Computed values

According to Boltzmann equation in r2SCAN+rVV10, La5AgSe8 [I-4] has an average relative linewidth ⟨Γ/ω⟩ at 300 K from the r2SCAN phonon Boltzmann equation of 18.40 %.